* TiTe (titanium telluride) in No. 129, two-dimensional (2D) nanosheet, 2L: PBEsol+DMFT electronic heat capacity coefficient γ 4.776 mJ/(mol K²)
* La-Zn compound La<sub>2</sub>Zn in No. 63: DFT-r2SCAN energy above hull 24 meV/atom, cohesive energy 3.33 eV/atom, states at Fermi level 1.04 per eV per atom, unenhanced Sommerfeld coefficient 7.38 mJ/(mol K²), density 6.28 g/cm³
* La<sub>2</sub>AsTe in No. 123: DFT-r2SCAN entropy at 298.15 K 169.68 J/(mol K)
* Ni-Cu compound Ni<sub>5</sub>Cu in No. 187: PBEsol+DMFT electronic heat capacity coefficient γ 130.68 mJ/(mol K²)
* Sr-Cu-Ga compound SrCu<sub>5</sub>Ga<sub>2</sub> in No. 71: DFT-r2SCAN energy above hull 128 meV/atom, cohesive energy 3.47 eV/atom, states at Fermi level 0.39 per eV per atom, unenhanced Sommerfeld coefficient 7.36 mJ/(mol K²), density 6.97 g/cm³
* LaYCu2O2Se2 in P4mm: DFT-r2SCAN vibrational entropy (50 K) 37.6 J/(mol K), vibrational entropy (100 K) 101.6 J/(mol K), vibrational entropy (200 K) 201.6 J/(mol K), vibrational entropy (298 K) 270.4 J/(mol K), vibrational entropy (600 K) 402.4 J/(mol K), vibrational entropy (1000 K) 502.4 J/(mol K)
* BaNiPF in No. 129: PBEsol+DMFT electronic heat capacity coefficient γ 3.488 mJ/(mol K²)
* CaMg5S6 in C2/m: DFT-r2SCAN vibrational entropy (50 K) 12 J/(mol K), vibrational entropy (100 K) 72 J/(mol K), vibrational entropy (200 K) 209 J/(mol K), vibrational entropy (298 K) 311 J/(mol K), vibrational entropy (600 K) 509 J/(mol K), vibrational entropy (1000 K) 660 J/(mol K)
* Co<sub>5</sub>WSi<sub>4</sub> (cobalt tungsten silicide) in No. 123: PBEsol+DMFT electronic heat capacity coefficient γ 38.83 mJ/(mol K²)
* Y7ScV8O32 in I-4: r2SCAN, harmonic, at constant volume harmonic heat capacity at 298 K by r2SCAN 883 J/(mol K)
* Sr<sub>3</sub>Au<sub>6</sub>Ge<sub>2</sub>Si in No. 164: DFT-r2SCAN energy above hull 106 meV/atom, cohesive energy 3.74 eV/atom, states at Fermi level 0.36 per eV per atom, unenhanced Sommerfeld coefficient 10.2 mJ/(mol K²), density 9.02 g/cm³, formation energy with spin-orbit coupling -0.544 eV/atom
* YbCu<sub>3</sub>Fe<sub>4</sub>O<sub>12</sub> (ytterbium copper iron oxide) in No. 204: r2SCAN+U energy above hull 59 meV/atom, states at Fermi level 0.25 per eV per atom, unenhanced Sommerfeld coefficient 11.6 mJ/(mol K²), density 6.49 g/cm³
* Ca<sub>2</sub>FeRhO<sub>6</sub> (calcium iron rhodium oxide) in No. 2: r2SCAN+U energy above hull 26 meV/atom, states at Fermi level 0.32 per eV per atom, unenhanced Sommerfeld coefficient 7.4 mJ/(mol K²), density 4.92 g/cm³
* benitoite-type TlGe<sub>3</sub>TaO<sub>9</sub>: DFT-r2SCAN isochoric heat capacity (50 K) 67 J/(mol K), isochoric heat capacity (100 K) 127 J/(mol K), isochoric heat capacity (200 K) 210 J/(mol K), isochoric heat capacity (298 K) 258 J/(mol K), isochoric heat capacity (600 K) 316 J/(mol K), isochoric heat capacity (1000 K) 336 J/(mol K)
* Y-Rh-Cu compound Y<sub>2</sub>RhCu in No. 38: DFT-r2SCAN energy above hull 15 meV/atom, cohesive energy 4.96 eV/atom, states at Fermi level 0.71 per eV per atom, unenhanced Sommerfeld coefficient 6.72 mJ/(mol K²), density 6.70 g/cm³
* ScNi3CuB in P6/mmm: DFT-r2SCAN energy above hull 0.0 meV/atom, cohesive energy 5.12 eV/atom, states at Fermi level 0.47 per eV per atom, unenhanced Sommerfeld coefficient 6.60 mJ/(mol K²), density 7.00 g/cm³